Calculated properties

At the r²SCAN level, ScZrIr2Ga4 (Amm2) shows an abs. cross section per particle volume (small sphere in water, 400–700 nm) of 16 μm²/μm³ and an abs. cross section per particle volume (small sphere in water, 700–1350 nm) of 5.1 μm²/μm³.
According to r²SCAN, cubic ScHfRuIr (F4̄3m, #216) has an abs. cross section per particle volume (small sphere in water, 400–700 nm) of 15 μm²/μm³ and an abs. cross section per particle volume (small sphere in water, 700–1350 nm) of 4.1 μm²/μm³.
According to r²SCAN, tetragonal W₂RhB₂ (P4/mbm, #127) has an abs. cross section per particle volume (small sphere in water, 400–700 nm) of 8.8 μm²/μm³ and an abs. cross section per particle volume (small sphere in water, 700–1350 nm) of 4.3 μm²/μm³.
According to r²SCAN, monoclinic Sc₂RhSi₂ (C2/m, #12) has an abs. cross section per particle volume (small sphere in water, 400–700 nm) of 15 μm²/μm³ and an abs. cross section per particle volume (small sphere in water, 700–1350 nm) of 5.9 μm²/μm³.
According to r²SCAN, tetragonal Sc₂Cu₄As₅ (I4/mmm, #139) has an abs. cross section per particle volume (small sphere in water, 400–700 nm) of 17 μm²/μm³ and an abs. cross section per particle volume (small sphere in water, 700–1350 nm) of 5.5 μm²/μm³.
At the r²SCAN level, hexagonal BaPt₄In₆ (P6̄m2, #187) shows an abs. cross section per particle volume (small sphere in water, 400–700 nm) of 23 μm²/μm³ and an abs. cross section per particle volume (small sphere in water, 700–1350 nm) of 3.9 μm²/μm³.
According to r²SCAN, Hf11Ga10 (I4/mmm) has an abs. cross section per particle volume (small sphere in water, 400–700 nm) of 15 μm²/μm³ and an abs. cross section per particle volume (small sphere in water, 700–1350 nm) of 4.2 μm²/μm³.
At the r²SCAN level, U2SnN2 (I4/mmm) shows an abs. cross section per particle volume (small sphere in water, 400–700 nm) of 14 μm²/μm³ and an abs. cross section per particle volume (small sphere in water, 700–1350 nm) of 5.6 μm²/μm³.